{"compound": "BiIn2SnSe4", "space_group": "P2/m", "system": "119Sn Mössbauer spectrum", "method": "r2SCAN+rVV10", "isomer shift (IS) at the Sn site relative to CaSnO3 or SnO2 [mm/s]": 3.54, "quadrupole splitting ΔEQ of Sn [mm/s]": -0.05, "principal component of the electric field gradient at the tin site [×10²¹ V/m²]": 0.61, "electric field gradient asymmetry η at the tin nucleus": 0.02}
{"compound": "YIn2Sn", "space_group": "P4/mmm", "system": "119Sn Mössbauer spectrum", "method": "r²SCAN", "isomer shift (IS) at the Sn site relative to CaSnO3 or SnO2 [mm/s]": 2.36, "quadrupole splitting ΔEQ of Sn [mm/s]": -1.76, "principal component of the electric field gradient at the tin site [×10²¹ V/m²]": 21.3, "electric field gradient asymmetry η at the tin nucleus": 0.00}
{"compound": "SrSnWO6", "space_group": "#163", "system": "119Sn Mössbauer spectrum", "method": "r²SCAN", "isomer shift (IS) at the Sn site relative to CaSnO3 or SnO2 [mm/s]": 0.14, "quadrupole splitting ΔEQ of Sn [mm/s]": -0.19, "principal component of the electric field gradient at the tin site [×10²¹ V/m²]": 2.26, "electric field gradient asymmetry η at the tin nucleus": 0.00}
{"compound": "Zr2Zn3Sn", "space_group": "Fmmm", "system": "119Sn Mössbauer spectrum", "method": "r²SCAN", "isomer shift (IS) at the Sn site relative to CaSnO3 or SnO2 [mm/s]": 1.58, "quadrupole splitting ΔEQ of Sn [mm/s]": -0.42, "principal component of the electric field gradient at the tin site [×10²¹ V/m²]": 5.01, "electric field gradient asymmetry η at the tin nucleus": 0.04}
{"compound": "Tl2SnVBr6", "space_group": "P21/c", "system": "119Sn Mössbauer spectrum", "method": "r2SCAN+rVV10", "isomer shift (IS) at the Sn site relative to CaSnO3 or SnO2 [mm/s]": 4.20, "quadrupole splitting ΔEQ of Sn [mm/s]": 0.11, "principal component of the electric field gradient at the tin site [×10²¹ V/m²]": -1.30, "electric field gradient asymmetry η at the tin nucleus": 0.63}
{"compound": "MgNi4Sn", "space_group": "#216", "system": "119Sn Mössbauer spectrum", "method": "r²SCAN", "isomer shift (IS) at the Sn site relative to CaSnO3 or SnO2 [mm/s]": 1.57, "quadrupole splitting ΔEQ of Sn [mm/s]": 0.00}
{"compound": "Y2Pd4InSn", "space_group": "#164", "system": "119Sn Mössbauer spectrum", "method": "r²SCAN", "isomer shift (IS) at the Sn site relative to CaSnO3 or SnO2 [mm/s]": 1.64, "quadrupole splitting ΔEQ of Sn [mm/s]": -1.19, "principal component of the electric field gradient at the tin site [×10²¹ V/m²]": 14.4, "electric field gradient asymmetry η at the tin nucleus": 0.00}